First-principles data

Within r²SCAN, Na₄MgSi₂Se₆ [C2] is found to have a formation energy per atom of -1.13 eV atom⁻¹.
Within RPA, hexagonal VSi₂ (on the r2SCAN structure) is found to have a formation energy per atom of -0.40 eV atom⁻¹. As measured, it has a formation enthalpy of -125.6 kJ/mol, or -0.4339 eV/atom (hexagonal).
Within GGA-PBEsol, Cu₉Al [Pbcm] is found to have a formation energy per atom of -0.02 eV atom⁻¹.
Within RPA@r2SCAN, AgAlS₂ [P3m1] is found to have a formation energy per atom of -0.97 eV atom⁻¹.